First-principles data

The (100) surface of FeCuAl (space group P4/nmm) (5.8 Å film) was studied in DFT (PBEsol), where its specific surface energy equals 2.2 J/m2.
a hexagonal Mg₃Y₃IrZn₂(101̄0) slab (space group #189) (12.3 Å thick film) was studied in PET-MAD-S 1.6 (machine-learned potential), where its specific surface energy equals 1.2 J/m2.
a CaFe2O4-type BaLa₂O₄(302) slab was studied in r2SCAN+rVV10, where its specific surface energy equals 1.0 J/m2.
Within DFT (r2SCAN), the (010) surface of Zr3PbO (space group Cmcm) (ending in half a plane of Pb over 2 Zr) is found to have a specific surface energy of 1.4 J/m2.
a rhombohedral LiBiPo₂(213̄4) slab (space group #166) was studied in r2SCAN+rVV10, where its specific surface energy equals 0.4 J/m2.
a tetragonal WRhPt(110) slab (space group #107) (9.7 Å thick film) was studied in r2SCAN+rVV10 (remark: doubtful: it includes the strain energy of another functional's geometry), where its specific surface energy equals 3.2 J/m2.
a cubic V₂MoMn(110) slab (space group #216) (10.4 Å thick film) was studied in WC (remark: doubtful: it includes the strain energy of another functional's geometry), where its specific surface energy equals 3.3 J/m2.
The (211) surface of Cs2HgSbBr6 (space group Fm-3m) was studied in r2SCAN+rVV10, where its specific surface energy equals 0.1 J/m2.